r²SCAN+rVV10 predicts that BaNa₄Se₆Si₂ [C2, #5] has an elastic constant (C46) of 5.2 GPa.
r2SCAN gives Ru₅V₆W [Cmmm, #65] (remark: metallic, and in good metals electrons carry most of the heat) a bulk over shear modulus of 2.22, a longitudinal sound speed of 6.35 km/s, a transverse sound speed of 3.37 km/s, a mean sound speed of 3.77 km/s, a Debye temperature of 470 K and a minimum lattice thermal conductivity of 1.3 W/(m K).
r²SCAN+rVV10 gives BiCu₂Te₃ [Cc, #9] a states at the Fermi level per eV per atom of its element (Bi 6s) of 0.061, a states at the Fermi level per eV per atom of its element (Bi 6p) of 0.14, a states at the Fermi level per eV per atom of its element (Cu 3d) of 0.40, a states at the Fermi level per eV per atom of its element (Te 5s) of 0.011 and a states at the Fermi level per eV per atom of its element (Te 5p) of 0.77.
r2SCAN gives ErZnAsO [P4/nmm] (at 600 K) a lattice thermal conductivity of 2.8 W/(m K), an isotopically pure lattice thermal conductivity of 2.8 W/(m K), a lattice thermal conductivity in 100 nm grains of 2.3 W/(m K), a lattice thermal diffusivity of 1.2 mm²/s, an isochoric heat capacity of 2.39 MJ/(m³ K) and a heat capacity weighted anharmonic linewidth percent of frequency of 5.5.